Computed values

With r2SCAN + SOC, we obtain for electron transport in HgCdTe₂ (Pmn2₁, no. 31) (remark: The undoped crystal's own electrons and holes change the coefficient by 10 μV/K or more up to 10¹⁸ per cm³ at 600 K and up to 10¹⁸ at 900 K, and the second set's often at heavier doping and lower temperature too. Those values hang on the gap, and on giving electrons and holes the same relaxation time. r2SCAN usually makes a gap too narrow. HSE06 gives these bands a gap of 0.45 eV) a Seebeck coefficient at 900 K and a carrier concentration of 1e+18 cm⁻³ of -107 μV K⁻¹ and a Seebeck coefficient at 900 K and a carrier concentration of 1e+19 cm⁻³ of -107 μV K⁻¹.
Calculations on YPdScSe3 (Cmcm) with r²SCAN yield a Bader partial charge averaged over Y sites of 1.93 e, a Bader partial charge averaged over Pd sites of -0.30 e, a Bader partial charge averaged over Sc sites of 1.77 e and a Bader partial charge averaged over Se sites of -1.13 e.
Calculations on clinopyroxene CaCoSi₂O₆(110) (O (out of SiO₂) termination above SiO (out of SiO₂) and O) with r2SCAN+U yield an on-site magnetic moment μ of the outermost Co atoms of 2.54 Bohr magnetons.
With r²SCAN, we obtain for Ca₃Pa₂PuP₆ (C2/m, no. 12) an ωp of 1.47 eV, a root-mean-square Fermi velocity of 1.90 ×10⁵ m/s, a ρλ of 48.4 ×10⁻¹⁶ Ω m², a lowest free-carrier plasma energy of 1.27 eV, a maximum plasma energy ħω_p of 1.69 eV and a ρ × λ (best axis) of 39.1 ×10⁻¹⁶ Ω m².
With r2SCAN+rVV10 with HSE06 band edges, we obtain for Si vacancy in Ag2CdSiTe2Se2 (C2) a relaxation energy E_rel (hole capture, initial charge -1) of 0.37 eV and a PL band width W(300 K) for hole capture by the -1 state of 0.33 eV.
Calculations on CaAuAs (P6₃/mmc, no. 194) (at a temperature of 300 K) with r²SCAN yield a force from third-order IFCs as % of that from second-order IFCs at classical thermal displacements of 25, a four-phonon percentage of the total scattering rate of heat-carrying phonons of 22 and a percentage contribution of tunneling to thermal conductivity of 4.
Calculations on SnHfO₃ (R3m, no. 160) with GGA-PBEsol yield a formation energy of -2.56 eV atom⁻¹.
With r2SCAN with hybrid band edges, we obtain for amorphous Y0.9Nb0.1O1.6 on GaN (remark: a learned potential made the glass; this method failed a lab check: barrier for electrons) a conduction-edge offset (Y₀.₉Nb₀.₁O₁.₆ relative to GaN) of 1.251 eV.